Compound; Symmetry; Method; Remark; Result
cubic Ba2ZnWO6; Fm-3m; WC; -; "volume of the conventional unit cell 532.6 Å³; number of formula units Z 4; volume per atom 13.32 Å³"
rhombohedral Ca4HgPb2; R-3m; r2SCAN; -; "volume of the conventional unit cell (hexagonal axes) 674.0 Å³; number of formula units Z 3"
SnB2ZrS3O3; P1; MACE-MPA-0 (machine-learned potential); -; "volume of the conventional unit cell 169.1 Å³; number of atoms in the cell 10"
cubic LiVOsSn; F-43m; r2SCAN; -; volume of the conventional unit cell (16 atoms) 236.3 Å³
tetragonal LiInO2; I-42d; MACE-MPA-0 (machine-learned potential); -; volume of the conventional unit cell (16 atoms) 215.1 Å³
monoclinic Al3GaSn4Te4; Pm; rVV10; -; "volume of the conventional unit cell 405.1 Å³; number of atoms in the cell 12; volume per atom 33.76 Å³"
monoclinic AlGaPAs; Pm; MACE-MPA-0 (machine-learned potential); -; volume of the conventional unit cell (8 atoms) 176.8 Å³
Li2InGaS3Se; P1; LDA; -; "volume of the conventional unit cell (8 atoms) 169.6 Å³; volume per atom 21.20 Å³"
argyrodite-type Ag8SiS6; Pna2_1; r2SCANh; -; "volume of the conventional unit cell 1193 Å³; number of atoms in the cell 60; volume per atom 19.88 Å³"
cubic BaSrCaFeS6; F-43m; r2SCAN; -; "volume of the conventional unit cell 943.0 Å³; number of formula units Z 4"
Tl3NpSb2Se6; C2/m; r2SCAN+rVV10; -; volume of the conventional unit cell (24 atoms) 693.8 Å³
orthorhombic LaAg2Al4; Cmmm; r2SCAN; -; "volume of the conventional unit cell 280.4 Å³; number of formula units Z 2"
hexagonal RbSrCO3F; P-6m2; MS0; -; "volume of the conventional unit cell 118.3 Å³; number of formula units Z 1; volume per atom 16.90 Å³"
monoclinic YScIn4N6; C2/m; r2SCAN; -; "volume of the conventional unit cell 307.7 Å³; number of formula units Z 2; volume per atom 12.82 Å³"
monoclinic Sr2LuAsO6; C2/m; r2SCAN; -; volume of the conventional unit cell (20 atoms) 253.6 Å³
TaCuGe2; P4/nmm; r2SCAN+SOC; -; "volume of the conventional unit cell 120.4 Å³; number of atoms in the cell 8; volume per atom 15.05 Å³"
MgZnTe2; R3m; LAK; -; "volume of the conventional unit cell (hexagonal axes) 388.8 Å³; number of formula units Z 3; volume per atom 32.40 Å³"
tetragonal Ca2Au4Ga3Ge; P-4m2; r2SCAN; -; "volume of the conventional unit cell 203.8 Å³; number of formula units Z 1"
CaPd2Ge2; I4/mmm; r2SCAN; -; volume of the conventional unit cell (Z = 2) 187.3 Å³
B2 CoAl; -; LDA; -; "volume of the conventional unit cell 21.68 Å³; number of atoms in the cell 2"
trigonal Sn3Ge2Si3; P3m1; LDA; -; "volume of the conventional unit cell 203.5 Å³; number of formula units Z 1; volume per atom 25.44 Å³"
trigonal In5AlP6; P3m1; PET-OMat-S (machine-learned potential); -; volume of the conventional unit cell (Z = 1) 305.3 Å³
orthorhombic Zr2HfTi3O2; Imm2; vdW-DF2; -; "volume of the conventional unit cell 262.2 Å³; number of formula units Z 2"
cubic BiIrS; P2_13; r2SCAN; -; "volume of the conventional unit cell 236.6 Å³; number of atoms in the cell 12; volume per atom 19.72 Å³"
rhombohedral MgZn2S3; R3m; r2SCAN; -; volume of the conventional unit cell (hexagonal axes, 18 atoms) 369.8 Å³
Li3AsSe4; P-43m; BEEF-vdW; -; "volume of the conventional unit cell 196.5 Å³; number of formula units Z 1"
tetragonal TaAu5; P4/mmm; HSEsol+SOC; -; volume of the conventional unit cell (Z = 1) 100.9 Å³
TlCuSe2; I-42d; AM05; -; "volume of the conventional unit cell (16 atoms) 406.4 Å³; volume per atom 25.40 Å³"
W2MoS4Te2; Cm; PET-MAD-S 1.6+D3(BJ) (machine-learned potential); -; "volume of the conventional unit cell (18 atoms) 367.7 Å³; volume per atom 20.43 Å³"
tetragonal Ir2AgZn9; P4/mmm; r2SCAN; -; volume of the conventional unit cell (Z = 1) 167.8 Å³
tetragonal Mg2PdNi; P4/mmm; vdW-DF2; doubtful: it relaxed to a cell whose proportions differ from the given one's by over 8%; volume of the conventional unit cell (4 atoms) 63.89 Å³
tetragonal YNbSi4; I4/mmm; AM05; -; "volume of the conventional unit cell (Z = 2) 218.1 Å³; volume per atom 18.17 Å³"